Calculated properties

| crystal | symmetry | theory | AFQMC correction to the cohesive energy [eV atom⁻¹] |
|---|---|---|---|
| Be3WMo2N6 | P3m1 | AFQMC on cohesion (against r2SCAN) | 0.17 |
| SrZrO3 | R-3 | AFQMC on cohesion (against r2SCAN) | 0.05 |